r²SCAN predicts that CaV3O8 (space group P21/m) has a unit cell volume of 298.5 Å³, a number of atoms in the cell of 24 and a volume per atom of 12.44 Å³. r²SCAN predicts that monoclinic Li₂Mg₂TeO₆ (space group No. 12) has a unit cell volume (Z = 2) of 229.2 Å³. LAK gives WMo3 (space group Immm) a unit cell volume of 131.0 Å³, a number of atoms in the cell of 8 and a volume per atom of 16.37 Å³. r²SCAN predicts that tetragonal V₃Al (space group No. 123) has a unit cell volume (Z = 1) of 54.99 Å³. GGA-PBEsol gives Cu2MnAl Heusler alloy (space group Fm-3m) a unit cell volume of 199.7 Å³ and a number of atoms in the cell of 16. revPBE+D3 gives orthorhombic PbCuAsS₃ (space group No. 31) a unit cell volume (24 atoms) of 510.5 Å³. r2SCAN+U predicts that rhombohedral NiSnF₆ (space group No. 148) has a unit cell volume (hexagonal axes) of 310.6 Å³ and a number of atoms in the cell of 24. SG4 predicts that monoclinic InGa₂N₂Sb (space group No. 8) has a unit cell volume of 450.4 Å³, a number of formula units Z of 4 and a volume per atom of 18.77 Å³. PBE+D3(BJ) gives Ga6AlN3As4 (space group R3m) a unit cell volume (hexagonal axes) of 750.8 Å³, a number of atoms in the cell of 42 and a volume per atom of 17.88 Å³. r²SCAN predicts that α-PbBiVO₅ has a unit cell volume (Z = 2) of 256.4 Å³. LDA predicts that tetragonal Ti₂CoAl₅ (space group No. 123) (remark: doubtful) has a unit cell volume of 112.9 Å³, a number of formula units Z of 1 and a volume per atom of 14.11 Å³. LDA predicts that LiPbAlP2 (space group Pmmm) has a unit cell volume (5 atoms) of 112.9 Å³ and a volume per atom of 22.58 Å³.